Calculated properties

BaBiPd2Sb in P21/m
functional: r2SCAN+rVV10
mean Bader charge on barium atoms: 1.29 e
mean Bader charge on palladium atoms: -0.61 e
mean Bader charge on bismuth atoms: 0.00 e
mean Bader charge on antimony atoms: -0.08 e

C8H6AgN3O2 in P21/c
functional: r2SCAN+rVV10
formation energy relative to the convex hull: 289 meV atom⁻¹
cohesive energy of the solid: 5.06 eV per atom
ρ: 2.35 g/cm^3

V2CrIr9 in P4/mmm
functional: DFT-r2SCAN
mean Bader charge on vanadium atoms: 1.41 e
mean Bader charge on chromium atoms: 1.15 e
mean Bader charge on iridium atoms: -0.44 e

La2OSe2 in Pnma, absolute temperature 600 K
functional: r2SCAN+rVV10
median heat-carrier speed in the most thermally conductive direction: 1.6 km s⁻¹
median heat-carrier lifetime in the most thermally conductive direction: 3.8 ps

O8ScSi2Ta in I-4m2
functional: DFT-r2SCAN
remark: without LO-TO splitting
top zone-centre optical mode: 1048 cm-1

chalcopyrite silver aluminium telluride
functional: DFT-r2SCAN
ρ: 5.27 g/cm^3
E_hull (compound itself excluded from the hull): -49 meV atom⁻¹
cohesive energy of the solid: 3.19 eV per atom

CuGa2NaSe4 in I-4
functional: DFT-HSE06
calculated E_g: 1.80 eV

Nd2Fe15Al2 in R-3m
functional: DFT-r2SCAN
E_f: 0.01 eV per atom

α-ferrous sulphate, absolute temperature 600 K
functional: r2SCAN+U
phonon frequency at which cumulative κ_lat reaches 50% of the total: 84 cm-1
phonon frequency at which cumulative κ_lat reaches 90% of the total: 211 cm-1

NbNiS2 in P21/c
functional: r2SCAN+rVV10
number of electrons in occupied 3d states per Ni atom: 8.8
DOS-weighted average of E − E_F over occupied Ni 3d states: -2.15 eV
number of electrons in occupied 4d states per Nb atom: 4.2
DOS-weighted average of E − E_F over occupied Nb 4d states: -3.54 eV
number of electrons in occupied 3p states per S atom: 4.5
DOS-weighted average of E − E_F over occupied S 3p states: -4.51 eV

C15H13Br2CoN5S in P-1
functional: r2SCAN+rVV10
net magnetic moment μ: 0.00 Bohr magnetons per atom

AgGa4InTe8 in C2, hole-type charge carriers
functional: r2SCAN+SOC
remark: The undoped crystal's own electrons and holes change the coefficient by 10 μV/K or more up to 10¹⁸ per cm³ at 600 K and up to 10¹⁹ at 900 K, and the second set's often at heavier doping and lower temperature too. Those values, of which some even have their sign reversed, hang on the gap, and on giving electrons and holes the same relaxation time. r2SCAN usually makes a gap too narrow. HSE06 gives these bands a gap of 0.75 eV
Seebeck coefficient α for a doping density of 1e+18/cm³ at 900 K: -146 μV K⁻¹
Seebeck coefficient α for a doping density of 1e+19/cm³ at 900 K: 223 μV K⁻¹
Seebeck coefficient α for a doping density of 1e+20/cm³ at 900 K: 252 μV K⁻¹
Seebeck coefficient α for a doping density of 1e+21/cm³ at 900 K: 85 μV K⁻¹

Ag2BaS4Zr in I222
functional: r2SCAN+rVV10
electron effective mass m*: 0.79 m_0

CsAmS2 in R-3m
functional: r2SCAN+rVV10
free-carrier plasma frequency: 1.29 eV
rms band velocity at the Fermi level: 1.75 ×10⁵ m/s
product of electrical resistivity ρ and carrier mean free path λ: 61.1 ×10⁻¹⁶ Ω m²
minimum plasma frequency: 0.30 eV
ħω_p (max): 1.57 eV
ρλ product along the best axis: 42.4 ×10⁻¹⁶ Ω m²

AlCo2Ta in P4/mmm
functional: DFT-r2SCAN
E_f: -0.31 eV per atom

FeGa2Hf3Zr3 in P-62m
functional: DFT-r2SCAN
principal component of the electric field gradient at the hafnium site: 3.03 ×10²¹ V/m²
asymmetry parameter of the electric field gradient at Hf: 0.33
Hf NQCC (absolute value): 247 MHz
highest NQR transition frequency for Hf: 52.4 MHz
principal component of the electric field gradient at the zirconium site: -7.57 ×10²¹ V/m²
asymmetry parameter of the electric field gradient at Zr: 0.36

U2(C2O4)F6·2H2O in C2/c, at 300 K
functional: r2SCAN+U
lattice thermal conductivity κ_L of an individual 100 nm crystallite along the a axis: 1.7 W/mK
κ_L along c in a single 100 nm grain: 2.2 W/mK

Cr2Na2S6Si in C2/m
functional: DFT-r2SCAN
electron effective mass m*: 2.10 m_0

ordered BaSe0.5Te0.5 in Pmmn
functional: GW (G0W0 from PBE)
calculated direct band gap: 2.598 eV

Br3Cl4Mn2Tl3 in Immm
functional: r2SCAN+U+rVV10
mean atomic volume: 28.5 Å3/atom

IrK3O6Rb2 in C2/m
functional: DFT-r2SCAN
paramagnetic Curie–Weiss temperature: 42 K

chalcopyrite As2BeSi, As vacancy defect (Vac(As))
functional: DFT-HSE06
(+/0) defect level above the top of the valence band: 0.68 eV
(+/0) defect level below the bottom of the conduction band: 0.97 eV
(0/-) defect level above the top of the valence band: 1.30 eV
(0/-) defect level below the bottom of the conduction band: 0.36 eV

Eu4I6O in P63mc
functional: r2SCAN+rVV10
incompressibility: 31 GPa

monoclinic indium(II) selenide, In vacancy defect (Vac(In))
functional: DFT-HSE06
remark: further charges may be stable
(3+/+) defect level above the top of the valence band: 0.16 eV
(3+/+) defect level below the bottom of the conduction band: 1.41 eV
(+/-) defect level above the top of the valence band: 0.47 eV
(+/-) defect level below the bottom of the conduction band: 1.11 eV
(-/2-) defect level above the top of the valence band: 0.80 eV
(-/2-) defect level below the bottom of the conduction band: 0.77 eV

InB3N2Sb2 in P-4m2
functional: DFT-r2SCAN
lowest optical-branch frequency at the BZ center (negative for an imaginary mode): -570.5 cm-1

orthorhombic lanthanum dititanate in Cmc21
functional: DFT-r2SCAN
electron Fröhlich coupling constant α: 4.01
binding energy of the large electron polaron: 272.6 meV
high-frequency relative permittivity used in polaron modelling: 5.15
ε_static (polaron model input): 59.5
average LO phonon energy: 66 meV

CaP2SrZn in Cmc21, absolute temperature 600 K
functional: DFT-r2SCAN
lattice heat conductivity: 1.3 W/mK
isotopically pure κ_ph: 1.3 W/mK
phonon thermal conductivity κ_ph in grains of size 100 nm: 1.1 W/mK
lattice thermal diffusivity α_L: 0.75 mm²/s
volumetric heat capacity at constant volume: 1.66 MJ/(m³ K)
heat-capacity-weighted relative anharmonic linewidth (% of phonon frequency): 4.4

CsCrUO6(OH)·H2O in P21/c
functional: DFT-r2SCAN
O–H nearest-neighbor distance: 0.97 Å
Cr–O nearest-neighbor distance: 1.60 Å
U–O nearest-neighbor distance: 1.79 Å
Cs–O nearest-neighbor distance: 3.07 Å

CsHfTe2 in R3m
functional: HISS
average DOS within approximately ±0.4 eV of the Fermi level: 0.398 states/eV per atom

A15 Nb3Rh, -0.5% uniaxial deformation along [110]
functional: PET-OMat-S (machine-learned potential)
lowest optical-branch frequency at the BZ center (negative for an imaginary mode): 116.9 cm-1

BaCu3O5Sr in C2/m, C2/m atomic arrangement with 80% mixed pairs
functional: DFT-PBEsol
average DOS within approximately ±0.4 eV of the Fermi level: 0.278 states/eV per atom
ΔE vs. Amm2 order: -2.681 meV atom⁻¹

HIrS2 in Pmn21
functional: MACE-MPA-0 (machine-learned potential)
remark: doubtful: it includes the strain energy of another functional's geometry
E_f: -0.27 eV per atom